Compound; Functional; Valence offset (film less substrate) [eV]
hexagonal MoS2 (0001)/monoclinic Bi2Se3O10 (110) heterostructure; r2SCAN+rVV10 with HSE06 band edges; 2.23